Simulation summary

Q: What does PBEsol give for NaAuO2 in Cmcm?
A: The ΔEf is -0.8 eV/atom.

Q: What does r2SCAN give for HfZrBiAs in P63mc, hexagonal?
A: The ΔEf is -0.9 eV/atom.